Within DFT (r2SCAN), LuCuS2 (P3m1) is found to have a conventional cell volume (4 atoms) of 77.48 Å³.